DFT results

YZrIr4 (F-43m) / DFT-r2SCAN / formation energy from the elements -0.8 eV atom⁻¹
Bi3Fe5O12 (Ia-3d) / r²SCAN+rVV10 / incompressibility 155 GPa
PtSnSb (P2/m) / DFT-r2SCAN / calculated electronic band gap Eg with SOC included 0.00 eV
Na3InF6 (R-3) / r²SCAN shifted to the HSE06 gap / direct optical absorption onset E_onset at 1 μm⁻¹ 7.75 eV / calculated absorption onset relative to the band gap 0.17 eV / direct optical absorption onset E_onset at 10 μm⁻¹ 8.09 eV / 589 nm absorption coefficient due to k-conserving transitions 0.00 per μm / η_max of an ideal 0.5 μm thick solar cell (direct transitions only) 0.0 %